Calculated properties

* Pnma YF3(111) on Im-3m Nb(110): r2SCAN+rVV10 (remark: an idealized interface; this method failed its lab check) inverse interface capacitance 1/Ci (ions frozen) -0.7 m²/F, ΔEOT (frozen ions) -0.2 Å